## ZrTi2Ni4Sb4 [I-42m], 121Sb Mössbauer spectrum
DFT-r2SCAN results
mean isomer shift against InSb: 2.21 mm/s

## La4Ni3Sb8 [P-4m2], 121Sb Mössbauer spectrum
r2SCAN+rVV10 results
mean isomer shift against InSb: 0.08 mm/s

## Rh3NiLa2Sb4 [No. 115], 121Sb Mössbauer spectrum
DFT-r2SCAN results
mean isomer shift against InSb: 1.73 mm/s